First-principles data

## LaRhGa4Si2 [P4/mmm]
LDA results
volume of the conventional unit cell (Z = 1): 141.0 Å³

## chalcopyrite BeGeP2
HSE06+D3 results
unit cell volume (16 atoms): 268.0 Å³